Calculated properties

crystal; symmetry; theory; result
CaBe2Ge2-type Ni2LaAs2; -; PBE; "volume of the conventional unit cell (10 atoms) 173.2 Å³; volume per atom 17.32 Å³"
2H-WSe2; P63/mmc; LDA; unit cell volume (Z = 2) 117.3 Å³
SnCo4U; F-43m, no. 216; r2SCAN; unit cell volume (Z = 4) 326.8 Å³
SiB2CS2; P3m1; r²SCAN+rVV10; "unit cell volume 227.5 Å³; number of atoms in the cell 18; volume per atom 12.64 Å³"
Nd3YB4O12; Pm, no. 6; r2SCAN; "volume of the conventional unit cell 229.6 Å³; number of atoms in the cell 20; volume per atom 11.48 Å³"
In2AsP; P3m1, no. 156; rSCAN; "cell volume 107.7 Å³; number of atoms in the cell 4"
cubic perovskite ZrCaO3; -; WC; "unit cell volume 68.85 Å³; number of formula units Z 1"
Zn3Pt5; Cmmm, no. 65; r2SCAN; unit cell volume (Z = 2) 232.2 Å³